First-principles data

LDA gives AsSeCl [#186] a unit cell volume of 135.7 Å³, a number of formula units Z of 2 and a volume per atom of 22.62 Å³.